We ran DFT (r2SCAN) on Mg2GaSbN4 in Pmn2_1, #31 and found that its largest eigenvalue of κ_lat (r2SCAN, phonon BTE, T = 300 K) is 76.09 W/(m·K). When LaPr3Al4O12 (lanthanum praseodymium aluminum oxide) in R32, #155 is calculated with DFT (r2SCAN), the largest eigenvalue of κ_lat (r2SCAN, phonon BTE, T = 300 K) is 9.89 W/(m·K).